Simulation summary

Task: estimate the r2SCAN+rVV10 result for BaAu<sub>2</sub>GeSe<sub>2</sub>S<sub>2</sub> [C2].
Answer: quadrupole coupling size (S) 20.7 MHz and highest NQR line (S) 11.7 MHz

Task: estimate the r2SCAN+rVV10 result for Ti<sub>9</sub>Se<sub>2</sub>(100) on top of Dy<sub>2</sub>O<sub>3</sub>(110) (remark: this method failed a lab check: work of separation).
Answer: work of separation 2.06 J/m²

Q: What does PET-OMat-S (machine-learned potential) give for TiCu<sub>2</sub> [Cmcm]?
A: The volume is 13 Å³/atom.

Q: What does r2SCAN give for In2GaSn [P4/mmm]?
A: The unscreened plasma energy of free electrons is 9.77 eV, the least unscreened plasma energy over polarisations is 9.55 eV, the lowest plasmon is 12.08 eV, the plasmonic quality −ε1/ε2 at 633 nm is 1.9, the sunlight absorbed by an opaque piece is 12 % and the daylight through a 10 nm film is 11 %.

Q: What does r2SCAN+rVV10 with HSE06 band edges give for Al on Si's site in Cd2GeSiAs4 [I-4] (in the growth that favours it most)?
A: The formation energy with Fermi level in mid gap is 0.20 eV.

Task: estimate the r2SCAN result for Ca<sub>2</sub>RuRhGe<sub>2</sub> [P-4m2].
Answer: nearest neighbours (Rh–Ge) 2.49 Å, nearest neighbours (Ru–Ge) 2.49 Å and nearest neighbours (Ca–Ru) 3.02 Å

Q: What does r2SCAN give for the 193Ir Mössbauer spectrum of Ca2Ir3O8 [R-3m]?
A: The isomer shift against Ir metal (Ir) is -0.81 mm/s.

Task: estimate the PBEsol result for RbCeS<sub>2</sub> [R-3m] (uniaxial [1-100] strain of +2.4%).
Answer: largest spin moment on one atom 0.914 μB, energy relative to the unstrained cell 3.030 meV/atom and uniaxial stress, positive in tension 1.443 GPa

Task: estimate the r2SCAN + spin-orbit coupling result for electrons in TiP-type HfP [P63/mmc] (remark: The undoped crystal's own electrons and holes change the coefficient by 10 μV/K or more up to 10²¹ per cm³ at 300 K, up to 10²¹ at 600 K and up to 10²¹ at 900 K, and the second set's often at heavier doping and lower temperature too. Those values hang on the overlap, and on giving electrons and holes the same relaxation time. r2SCAN can close a real gap).
Answer: highest power factor over relaxation time (600 K) 16 ×10¹⁰ W/(m K² s) and highest power factor over relaxation time (900 K) 24 ×10¹⁰ W/(m K² s)

Task: estimate the r2SCAN result for LaPd<sub>6</sub>Au<sub>6</sub> [Immm].
Answer: colour CIELAB (L*) 78, colour CIELAB (a*) 1, colour CIELAB (b*) 4 and colour CIELAB (C*) 4

Task: estimate the r2SCAN result for ordered PdSn<sub>0.75</sub>Si<sub>0.25</sub> [Pm].
Answer: resistivity times mean free path along worst axis 19.2 ×10⁻¹⁶ Ω m²

Q: What does r2SCAN+U+rVV10 give for KCaMnBr<sub>6</sub> [P-31c]?
A: The mean Bader basin volume (K) is 21.9 Å³, the mean Bader basin volume (Ca) is 13.7 Å³, the mean Bader basin volume (Mn) is 11.0 Å³ and the mean Bader basin volume (Br) is 40.7 Å³.